Computed values

[WC] tetragonal NbSnTa (I4mm, #107): DOS within ~0.2 eV of EF = 0.479 states/eV per atom, average electron speed at the Fermi level = 4.575 10⁵ m/s
[r2SCAN+SOC] Hf2CuGa (Amm2): DOS within ~0.2 eV of EF = 0.782 states/eV per atom, average electron speed at the Fermi level = 3.723 10⁵ m/s
[HISS] orthorhombic CoRu5Sc6 (Immm, #71), (001)-oriented surface, film 13.4 angstroms in thickness: DOS within ~0.2 eV of EF = 0.386 states/eV per atom
[DFT (PBEsol)] tetragonal AlCaMgZn2 (I-4m2, #119): DOS within ~0.2 eV of EF = 0.495 states/eV per atom
[vdW-DF] rhombohedral tantalum disulphide (TaS2) (R-3m, #166), under uniaxial strain of +2.4% in the [11-20] direction: DOS within ~0.2 eV of EF = 0.565 states/eV per atom
[DFT (PBEsol)] tetragonal AsLaPt (I41md, #109), (110)-oriented surface, film 8.9 angstroms in thickness: DOS within ~0.2 eV of EF = 0.346 states/eV per atom
[r2SCAN meta-GGA] orthorhombic CaLaPd (Cmcm, #63): DOS within ~0.2 eV of EF = 0.816 states/eV per atom
[DFT (PBEsol)] tetragonal NbPd8Ti (P4/m, #83): DOS within ~0.2 eV of EF = 0.908 states/eV per atom